Computed values

When PrCu3Ru4O12 (space group Im-3) is calculated with r²SCAN (remark: 4f moments left out), the logarithmic volume derivative of the magnetic moment is 1.06 and the bulk modulus is 236 GPa.